Calculated properties

We ran revTPSS on β-Mg2Si and found that its cell volume V (12 atoms) is 254.9 Å³ and its volume per atom is 21.24 Å³.
We ran PET-MAD-S 1.6 (machine-learned potential) on Hf2CSi in Pmm2 and found that its cell volume V is 65.27 Å³ and its number of atoms in the cell is 4.
When Ge3N4 in I-43d is calculated with PET-OMAD-S (machine-learned potential), the cell volume V (28 atoms) is 315.8 Å³ and the volume per atom is 11.28 Å³.
We ran DFT-r2SCAN on Nb2O5 in I41/amd and found that its cell volume V is 387.2 Å³, its number of formula units Z is 4 and its volume per atom is 13.83 Å³.
We ran SCAN on cubic Rb2TeBr6 and found that its cell volume V is 1264 Å³ and its number of formula units Z is 4.
When In4Se3S in R3m is calculated with PET-OMat-S+D3(BJ) (machine-learned potential), the cell volume V (hexagonal axes) is 683.6 Å³, the number of formula units Z is 3 and the volume per atom is 28.48 Å³.
We ran DFT-r2SCAN on Sn4Cu4Ho3 in Immm and found that its cell volume V (22 atoms) is 445.3 Å³.
When ordered Hf0.5Zr0.5SSe in C2/m is calculated with r²SCAN+D3(BJ), the cell volume V (24 atoms) is 578.6 Å³.
When Cu3Au in P63/mmc is calculated with DFT-HSE06, the cell volume V is 107.6 Å³ and the number of atoms in the cell is 8.
We ran DFT-r2SCAN on SbO2 in Pna21 and found that its cell volume V (24 atoms) is 313.0 Å³.
We ran PET-OMAD-S (machine-learned potential) on In4SeS3 in Pm (remark: doubtful: it relaxed to a cell whose proportions differ from the given one's by over 8%) and found that its cell volume V is 190.2 Å³ and its number of formula units Z is 1.
When Al2Sc6N in Fm-3m is calculated with r²SCAN+SOC, the cell volume V is 696.9 Å³ and the number of formula units Z is 4.
When CuCs3O3 in Cmcm is calculated with DFT-r2SCAN, the cell volume V is 697.5 Å³, the number of formula units Z is 4 and the volume per atom is 24.91 Å³.
We ran DFT-r2SCAN on Ca2In3Sn3 in Pmmm and found that its cell volume V (8 atoms) is 209.7 Å³ and its volume per atom is 26.21 Å³.
We ran DFT-PBEsol on BaLi2S2 in P-3m1 and found that its cell volume V is 110.3 Å³ and its number of atoms in the cell is 5.
We ran DFT-r2SCAN on AgSr2F7 in P21/c and found that its cell volume V (Z = 2) is 287.4 Å³ and its volume per atom is 14.37 Å³.
We ran DFT-r2SCAN on Zr5Sb4 in P63/mcm and found that its cell volume V is 400.5 Å³ and its number of atoms in the cell is 18.
When ZnMg2O3 in P-3m1 is calculated with DFT-PBEsol, the cell volume V (6 atoms) is 56.83 Å³ and the volume per atom is 9.472 Å³.
When PtCoLa2O6 in R-3 is calculated with DFT-r2SCAN, the cell volume V (hexagonal axes) is 373.2 Å³ and the number of atoms in the cell is 30.
When 2H-WSeS is calculated with r²SCAN+rVV10, the cell volume V is 115.8 Å³, the number of atoms in the cell is 6 and the volume per atom is 19.30 Å³.
When In2NiS4 in P-3m1 is calculated with DFT-r2SCAN, the cell volume V is 161.0 Å³ and the number of atoms in the cell is 7.
When BeAg2SnTe3S in P1 is calculated with DFT-PBEsol, the cell volume V is 215.2 Å³ and the number of atoms in the cell is 8.
We ran mBEEF on CdSiS3 in R-3 and found that its cell volume V (hexagonal axes, Z = 6) is 576.4 Å³.
When CsSnSb in P63mc is calculated with optB86b-vdW, the cell volume V (Z = 2) is 245.4 Å³ and the volume per atom is 40.90 Å³.
When Hg3AsS4Br in P63mc is calculated with DFT (LDA), the cell volume V (Z = 2) is 421.4 Å³.
When Be2ZnO3 in Imm2 is calculated with DFT-r2SCAN, the cell volume V is 98.52 Å³, the number of atoms in the cell is 12 and the volume per atom is 8.210 Å³.
When ordered Hf0.5Zr0.5O2 in Pmmn is calculated with r²SCAN+D3(BJ), the cell volume V is 133.2 Å³ and the number of atoms in the cell is 12.
We ran DFT-r2SCAN on ordered ZnSe0.8Te0.2 in R3m and found that its cell volume V (hexagonal axes, 30 atoms) is 716.0 Å³.
When InSmBa2Se5 in Cmc21 is calculated with r²SCAN+rVV10, the cell volume V (Z = 4) is 1084 Å³.
When MgO in Fm-3m is calculated with DFT (LDA), the cell volume V (Z = 4) is 72.04 Å³.
When ordered La2PtSi0.5Ge2.5 in Fmm2 is calculated with PET-OMat-S (machine-learned potential), the cell volume V is 1119 Å³ and the number of atoms in the cell is 48.
We ran LAK on LiNi in Pm-3m and found that its cell volume V (2 atoms) is 23.00 Å³.